Computed values

crystal & space group & functional & volume of the conventional unit cell [Å³] & number of formula units Z \\
\hline
Cd5S4Te & I-4m2 & PET-MAD-S 1.6 (machine-learned potential) & 542.2 & 2 \\